First-principles data

When Mo1 O8 Pa2 Pb1 (Cmmm) is calculated with DFT-r2SCAN, the atomic volume is 15 Å³/atom.